DFT results

r2SCAN meta-GGA run on Zr2Ta2FeCo (P4212, no. 90) finished: electronic DOS in a window of about ±0.4 eV centered on the Fermi energy = 1.093 states/eV per atom
r²SCAN+U run on Sr2CoTiO6 (P4/mmm) finished: abs(CQ) for Co = 142 MHz, Co NQR frequency ν_NQR (highest line) = 30.5 MHz, titanium electric field gradient (Vzz) = 2.38 ×10²¹ V/m², quadrupole asymmetry parameter for titanium = 0.00, abs(CQ) for Ti = 14.2 MHz, Ti NQR frequency ν_NQR (highest line) = 3.05 MHz